DFT results

Task: estimate the DFT-HSE06 result for the lanthanum samarium oxide La<sub>5</sub>Sm<sub>3</sub>O<sub>12</sub> [P3m1].
Answer: unit cell volume 314.0 Å³, number of formula units Z 1 and volume per atom 15.70 Å³

Q: What does AM05 give for B3 BeSe?
A: The unit cell volume (8 atoms) is 135.6 Å³.

Q: What does r2SCAN+rVV10 give for Sc2GeS [R-3m]?
A: The unit cell volume (hexagonal axes) is 231.2 Å³ and the number of formula units Z is 3.

Task: estimate the DFT-r2SCAN result for intermetallic Ta<sub>4</sub>CoAl<sub>3</sub> [Cm].
Answer: unit cell volume 260.1 Å³ and number of atoms in the cell 16

Task: estimate the DFT-PBE result for MnPd [R-3m] (remark: not the ground state).
Answer: unit cell volume (hexagonal axes, 6 atoms) 91.29 Å³

Task: estimate the r2SCAN+rVV10 result for S1 Si1 Y2 [R-3m].
Answer: unit cell volume (hexagonal axes) 277.8 Å³ and number of formula units Z 3

Task: estimate the DFT-PBE result for alpha-ThSi2-type LaSi<sub>2</sub> [I4<sub>1</sub>/amd].
Answer: unit cell volume (Z = 4) 260.9 Å³ and volume per atom 21.74 Å³

Q: What does SevenNet-l3i5 (machine-learned potential) give for Al1 B1 N2 [R3m]?
A: The unit cell volume (hexagonal axes) is 100.6 Å³ and the number of formula units Z is 3.